Computed values

Task: estimate the r2SCAN result for intermetallic PdPtGa4 (P4/mmm, tetragonal).
Answer: energy above hull 13 meV/atom, cohesive energy 4.05 eV/atom, states at Fermi level 0.35 per eV per atom, unenhanced Sommerfeld coefficient 4.98 mJ/(mol K²), density 9.26 g/cm³ and formation energy with spin-orbit coupling -0.526 eV/atom

Q: What does r2SCAN give for Pd3In2S2 (R-3m)?
A: The energy above hull is 66 meV/atom, the cohesive energy is 3.83 eV/atom, the states at Fermi level is 0.37 per eV per atom, the unenhanced Sommerfeld coefficient is 6.16 mJ/(mol K²) and the density is 7.67 g/cm³.